Within r2SCAN + SOC, O4 Rb4 Sn1 (P-1, triclinic) is found to have a spin-orbit-induced spin splitting in the valence band of 0.00 meV, a spin-splitting coefficient α_VB of 0.00 eV Å, a conduction-band spin splitting of 0.00 meV and a spin-splitting parameter α of the conduction band of 0.00 eV Å.

As2 In3 N1 (P3m1, trigonal) (uniaxial strain ∥ [0001]: -1.5%) was studied in optB88-vdW, where its calculated band gap E_g equals 0.0 eV.

Within r2SCAN + SOC, n-type carriers in O8 Pb1 Rb2 Se2 (R-3m, rhombohedral) is found to have a thermoelectric power (TEP) at 600 K with doping of 1e+18 per cubic centimetre of -602 μV K⁻¹, a thermoelectric power (TEP) at 600 K with doping of 1e+19 per cubic centimetre of -405 μV K⁻¹, a thermoelectric power (TEP) at 600 K with doping of 1e+20 per cubic centimetre of -216 μV K⁻¹ and a thermoelectric power (TEP) at 600 K with doping of 1e+21 per cubic centimetre of -77 μV K⁻¹.

Mo1 O4 U1 (Cmmm, orthorhombic) was studied in r2SCAN+U, where its magnetization M equals 0.7 μB per atom.

Cs2CrH5 (P4/mmm) was studied in r2SCAN, where its volumetric mass density equals 3.21 g/cm3, its E_compound − E_competing phases equals 10 meV/atom and its atomisation energy per atom equals 2.29 eV/atom.

Li1 Mg2 N4 Tc1 (Pmn21, orthorhombic) was studied in r2SCAN, where its hull distance equals 0.0 meV/atom, its atomisation energy per atom equals 4.50 eV/atom and its volumetric mass density equals 3.48 g/cm3.

Within r2SCAN + SOC, n-type carriers in O9 Sb2 Sr3 Zn1 (P-3m1, trigonal) is found to have a (S²σ/τ)_max at T = 300 K of 2.0 ×10¹⁰ W/(m K² s), a (S²σ/τ)_max at T = 600 K of 5.6 ×10¹⁰ W/(m K² s) and a (S²σ/τ)_max at T = 900 K of 10 ×10¹⁰ W/(m K² s).

Ca3 Co2 H12 (P-3m1, trigonal) was studied in r2SCAN, where its formation energy from the elements equals -0.5 eV/atom.

Co3Al4 (R-3m) was studied in r2SCAN (remark: metallic, and in good metals electrons carry most of the heat), where its bulk/shear modulus ratio equals 1.45, its speed of longitudinal sound waves equals 7.00 km s⁻¹, its transverse sound velocity equals 4.20 km s⁻¹, its average sound speed v_avg equals 4.64 km s⁻¹, its T_Debye equals 592 K and its κ_min equals 1.6 W m-1 K-1.

Within r2SCAN, Ag1 Ba3 Bi2 O9 (P-3m1, trigonal) is found to have a calculated band-gap energy (incl. SOC) of 0.00 eV.

Se4 Tl2 Zn1 (I-4, tetragonal) was studied in r2SCAN+rVV10 shifted to the HSE06 gap, where its long-wavelength limit of the optical refractive index n_∞ equals 3.10, its ion-clamped dielectric constant equals 9.63, its n(589 nm) equals 3.69, its static electronic birefringence equals 0.163, its birefringence (λ = 589 nm) equals 0.270 and its photon energy hν at the 1 per micron onset of direct absorption equals 1.04 eV.

Within r2SCAN+U, Cs2 F6 Fe1 Na1 (Fm-3m, cubic) is found to have an energy separation to the next valence band of the same spin of 0.00 eV.